Calculated properties

Calculations on Ba₃ZrAs₃ in Cmce, No. 64 with r²SCAN+rVV10 yield an electrons per atom (filled shells, Ba 5p) of 6.0, a band centre from the valence band top (filled shells, Ba 5p) of -14.40 eV, an electrons per atom (filled shells, Zr 4d) of 3.2, an electrons per atom (filled shells, As 4s) of 1.7, a band centre from the valence band top (filled shells, As 4s) of -10.51 eV and an electrons per atom (filled shells, As 4p) of 4.6.
Calculations on La₂Pt₂O₅ in P4₂/m, No. 84 with r2SCAN yield an electrons per atom (filled shells, O 2p) of 4.8 and a band centre from the valence band top (filled shells, O 2p) of -3.73 eV.
Calculations on AgCu₂GeSe₄ in I-42m, No. 121 with r2SCAN yield an electrons per atom (filled shells, Ag 4d) of 9.8, a band centre from the Fermi level (filled shells, Ag 4d) of -3.68 eV, an electrons per atom (filled shells, Cu 3d) of 9.7, a band centre from the Fermi level (filled shells, Cu 3d) of -2.09 eV, an electrons per atom (filled shells, Ge 4s) of 1.4 and a band centre from the Fermi level (filled shells, Ge 4s) of -9.74 eV.
With r2SCAN, we obtain for TaRh₅In₄ in P4/mmm, No. 123 an electrons per atom (filled shells, In 5p) of 2.0 and a band centre from the Fermi level (filled shells, In 5p) of -4.17 eV.
With r2SCAN, we obtain for C14 Laves phase DyMg2 in P63/mmc an electrons per atom (filled shells, Dy 5d) of 2.5 and a band centre from the Fermi level (filled shells, Dy 5d) of -1.17 eV.
With r2SCAN, we obtain for Ti₃VIn₂N₂ in P3m1, No. 156 an electrons per atom (filled shells, Ti 3d) of 2.7, a band centre from the Fermi level (filled shells, Ti 3d) of -2.54 eV, an electrons per atom (filled shells, V 3d) of 3.7, a band centre from the Fermi level (filled shells, V 3d) of -2.27 eV, an electrons per atom (filled shells, In 5s) of 1.1 and a band centre from the Fermi level (filled shells, In 5s) of -6.07 eV.
Calculations on K₃UF₇ in I4₁/a, No. 88 with r²SCAN+U yield an electrons per atom (filled shells, F 2p) of 5.6 and a band centre from the valence band top (filled shells, F 2p) of -4.54 eV.
Calculations on ScRhSb₂ in P-3m1, No. 164 with r2SCAN yield an electrons per atom (filled shells, Sc 3d) of 1.9, a band centre from the Fermi level (filled shells, Sc 3d) of -2.44 eV, an electrons per atom (filled shells, Rh 4d) of 8.4, a band centre from the Fermi level (filled shells, Rh 4d) of -3.23 eV, an electrons per atom (filled shells, Sb 5s) of 1.6 and a band centre from the Fermi level (filled shells, Sb 5s) of -10.09 eV.